Calculated properties

Within DFT-r2SCAN, Ga2AuAg2 (space group C2/c) is found to have a volume of 18 A^3/atom.